DFT results

crystal & space group & functional & result & experimental value \\
\hline
cubic Sc4BiSb3 & Pm-3m & PBEsol & heat capacity at constant pressure at 300 K 192.96 J/(mol K); entropy at 298.15 K 290.48 J/(mol K) & - \\
PtO & P42/mmc & PBEsol, quasi-harmonic to first order, at constant pressure & heat capacity at constant pressure at 300 K by PBEsol 38.8 J/(mol K) & - \\
trigonal NiRu2Al3 & P-3m1 & PBEsol & mean linear thermal expansion coefficient at 300 K 8.182 10⁻⁶/K; mean Grüneisen parameter at 300 K 1.745; heat capacity at constant pressure at 300 K 133.98 J/(mol K); entropy at 298.15 K 142.26 J/(mol K) & - \\
rock-salt LaTe & Fm-3m & r²SCAN, harmonic & ratio of the lowest phonon gap's upper edge to its lower (1 if there is no gap) by r2SCAN 1.21; zero-point energy by r2SCAN 18.2 meV per atom; vibrational entropy at 298 K by r2SCAN 92.2 J/(mol K) & - \\
thortveitite-type In2Si2O7 & - & PET-OMAD-S (machine-learned potential) & mean linear thermal expansion coefficient at 300 K 2.534 10⁻⁶/K; mean Grüneisen parameter at 300 K 0.497; heat capacity at constant pressure at 300 K 190.3 J/(mol K); entropy at 298.15 K 190.7 J/(mol K) & - \\
orthorhombic ZrSeO3F2 & Pnma & a learned potential, harmonic, at constant volume, on a structure that the potential relaxed and DFT didn't & harmonic heat capacity at 298 K by a learned potential 133.7 J/(mol K) & - \\
hexagonal Zr5Al3 & P6_3/mcm & PET-MAD corrected by r²SCAN, by thermodynamic integration & heat of fusion by a potential corrected by DFT 148.8 kJ/mol; change of volume on melting by a potential corrected by DFT 0.5 %; melting point 1648 K & Zr5Al3 (phase not stated): melting point 1395 °C (incongruent) \\
tetragonal LuTiN2 & P4/mmm & PET-OMAD-S (machine-learned potential) & mean linear thermal expansion coefficient at 300 K 15.34 10⁻⁶/K; mean Grüneisen parameter at 300 K 3.106; heat capacity at constant pressure at 300 K 81.84 J/(mol K); entropy at 298.15 K 77.00 J/(mol K) & - \\
orthorhombic Li4Ca3Si4 & Immm & a learned potential, harmonic, at constant volume, on a structure that the potential relaxed and DFT didn't & harmonic heat capacity at 298 K by a learned potential 243 J/(mol K) & - \\
Ruddlesden-Popper Ba2ZrO4 & I4/mmm & PBEsol & lowest optical phonon at the zone centre (negative if imaginary) 77.90 cm⁻¹; mean linear thermal expansion coefficient at 300 K 11.80 10⁻⁶/K; mean Grüneisen parameter at 300 K 1.950; heat capacity at constant pressure at 300 K 153.93 J/(mol K); entropy at 298.15 K 206.50 J/(mol K) & - \\
rhombohedral AlCu & R-3m & PBEsol & entropy at 298.15 K 60.38 J/(mol K) & - \\
rhombohedral Li3BiTe3 & R-3 & a learned potential, quasi-harmonic to first order, at constant pressure, on a structure that the potential relaxed and DFT didn't & heat capacity at constant pressure at 300 K by a learned potential 167.3 J/(mol K) & - \\